{"compound": "ScPdZn", "space_group": "Cmcm", "method": "SevenNet-0 (machine-learned potential)", "cell volume V [Å³]": 209.3, "number of formula units Z": 4, "volume per atom [Å³]": 17.45}
{"compound": "Sr₂TiSnO₆", "space_group": "P4/mmm", "method": "GGA-PBE", "cell volume V [Å³]": 130.9, "number of atoms in the cell": 10}
{"compound": "Eu₂ZnH₄I₂", "space_group": "C2", "method": "r²SCAN", "cell volume V (18 atoms) [Å³]": 386.3}
{"compound": "Zn₂Be₃Si₅N₁₀", "space_group": "I2₁2₁2₁", "method": "r²SCAN", "cell volume V [Å³]": 728.0, "number of atoms in the cell": 80}
{"compound": "AgBC₄N₄", "space_group": "P-43m", "method": "r²SCAN", "cell volume V (Z = 1) [Å³]": 189.5}
{"compound": "Sr3ZnMg3Si2", "space_group": "P-62m", "method": "GGA-PBEsol", "cell volume V [Å³]": 227.5, "number of formula units Z": 1}
{"compound": "ZrMo₂O₈", "space_group": "P-31c", "method": "r²SCAN+rVV10", "cell volume V [Å³]": 1010, "number of atoms in the cell": 66}
{"compound": "ReO3-type ScF₃", "method": "PBE0", "cell volume V [Å³]": 65.56, "number of formula units Z": 1}
{"compound": "ScYGaN₃", "space_group": "P3m1", "method": "PET-MAD-S 1.6 (machine-learned potential)", "cell volume V (Z = 1) [Å³]": 70.28}
{"compound": "Na₂MnGeS₄", "space_group": "I-4", "method": "r²SCAN", "cell volume V (Z = 2) [Å³]": 377.0}
{"compound": "Zn₄SeS₃", "space_group": "I-42m", "method": "HSE", "cell volume V [Å³]": 331.5, "number of formula units Z": 2, "volume per atom [Å³]": 20.72}
{"compound": "CrOF", "space_group": "P3m1", "method": "r²SCAN+rVV10", "cell volume V [Å³]": 33.54, "number of formula units Z": 1, "volume per atom [Å³]": 11.18}
{"compound": "CrCu₅", "space_group": "Cmmm", "method": "r²SCAN", "cell volume V [Å³]": 145.2, "number of formula units Z": 2}
{"compound": "Li₂Si₂O₅", "space_group": "Pbcn", "method": "r²SCAN", "cell volume V (Z = 4) [Å³]": 396.7}
{"compound": "Li3Al2GaS6", "space_group": "C2", "method": "PBEsol+D3", "cell volume V [Å³]": 425.3, "number of formula units Z": 2}
{"compound": "HfCrNb2C4", "space_group": "C2/m", "method": "GGA-PBEsol", "cell volume V [Å³]": 171.9, "number of atoms in the cell": 16}